niobium rhodium germanide NbRhGe [No. 216], +1% uniaxial strain along [110] by PBEsol on HSE06 bands + SOC → directionally averaged hole mobility at 300 K 286.1 cm² V⁻¹ s⁻¹, 300 K mobility of holes in the loading direction 350.5 cm² V⁻¹ s⁻¹, mean hole mobility transverse to the applied stress at 300 K 253.9 cm² V⁻¹ s⁻¹